First-principles data

crystal; method; Poisson's ratio (Hill average); longitudinal speed of sound in a polycrystal [km/s]; transverse speed of sound in a polycrystal [km/s]; elastic Debye temperature [K]
NaCl-type scandium monobismuthide; PBEsol; 0.285; 3.654; 2.002; 223.7
antifluorite potassium monoxide; PBEsol; 0.302; 4.522; 2.408; 288.9